WC predicts that half-Heusler TiPtGe (F-43m) (under uniaxial strain of -1% in the [001] direction) has an energy relative to the unstrained cell of 0.600 meV/atom and a uniaxial stress, positive in tension of -1.104 GPa.

r2SCAN predicts that RbGaH4 (F-43m) (+1% biaxial strain in the (111) plane, other dimensions held) has an energy relative to the unstrained cell of 0.257 meV/atom and a mean in-plane stress, positive in tension of 0.229 GPa.

rev-vdW-DF2 gives SnS (Imm2) (-1% uniaxial strain along [001]) an energy relative to the unstrained cell of 0.480 meV/atom and a uniaxial stress, positive in tension of -0.604 GPa.

PET-OMat-S (machine-learned potential) gives monoclinic K4H2ClBr (P2/m) (-3% isotropic strain within the (001) plane) an energy relative to the unstrained cell of 4.304 meV/atom and a mean in-plane stress, positive in tension of -0.815 GPa.

PET-MAD-S 1.6 (machine-learned potential) predicts that cubic Na3Sb (+2.25% isotropic strain within the (001) plane) has an energy relative to the unstrained cell of 1.029 meV/atom and a mean in-plane stress, positive in tension of 0.298 GPa.

PBEsol gives PtN2 (Pa-3) (+1% uniaxial strain along [001]) an energy relative to the unstrained cell of 2.101 meV/atom and a uniaxial stress, positive in tension of 7.210 GPa.

GAM gives TiSi3C4 (P3m1) (+0.8% uniaxial strain along [1-100]) an energy relative to the unstrained cell of 0.766 meV/atom and a uniaxial stress, positive in tension of 3.105 GPa.

r2SCAN+rVV10 gives monoclinic YScIn2N4 (C2/m) (+2.4% isotropic strain within the (001) plane) an energy relative to the unstrained cell of 13.70 meV/atom and a mean in-plane stress, positive in tension of 6.749 GPa.

rev-vdW-DF2 gives orthorhombic ZrTe5 (Cmcm) (under uniaxial strain of +1.5% in the [001] direction) an energy relative to the unstrained cell of 1.444 meV/atom and a uniaxial stress, positive in tension of 0.805 GPa.

r2SCAN gives monoclinic ordered Ga0.25Al0.75N (C2/m) (-1% isotropic strain within the (001) plane) an energy relative to the unstrained cell of 3.273 meV/atom and a mean in-plane stress, positive in tension of -6.022 GPa.

MACE-MPA-0 (machine-learned potential) gives tetragonal UAsTe (P4/nmm) (+1.5% isotropic strain within the (001) plane) an energy relative to the unstrained cell of 4.051 meV/atom and a mean in-plane stress, positive in tension of 1.726 GPa.

vdW-DF2 gives monoclinic Ga2AlInAs3Sb (Cm) (+2% isotropic strain within the (100) plane) an energy relative to the unstrained cell of 6.692 meV/atom and a mean in-plane stress, positive in tension of 1.815 GPa.

PET-MAD-S 1.6 (machine-learned potential) predicts that AgCuTl2S4 (I-42m) (+3.6% biaxial strain in the (001) plane, other dimensions held) has an energy relative to the unstrained cell of 23.52 meV/atom and a mean in-plane stress, positive in tension of 4.072 GPa.

PBEsol predicts that rock-salt PbTe (Fm-3m) (sheared by +2.4% between the [110] and [001] axes) has an energy relative to the unstrained cell of 0.882 meV/atom and a shear stress of 0.355 GPa.

r2SCAN gives an isolated sheet of Sb2S3 (uniaxial Δa/a0 = -1.6%, with a the shortest lattice vector) an energy relative to the unstrained cell of 1.665 meV/atom and a uniaxial stress, positive in tension of -0.743 N/m.

PET-OMAD-S (machine-learned potential) gives tetragonal Hf2Si (I4/mcm) (-1.2% isotropic strain within the (001) plane) an energy relative to the unstrained cell of 3.799 meV/atom and a mean in-plane stress, positive in tension of -2.843 GPa.